Simulation summary

| compound | space group | method | remark | M_tot [μB per formula unit] |
|---|---|---|---|---|
| BaVMnP2 | I-4m2 | rVV10 | doubtful; another spin order may be lower | 1.54 |
| NaY2PS2 | P-3m1 | r²SCAN | - | 0.00 |
| hexagonal Au1 Ga1 N2 V4 | No. 187 | r²SCAN | - | 0.27 |
| monoclinic Bi8 In4 Nb3 O28 Ta1 | No. 10 | HSE | - | 0.00 |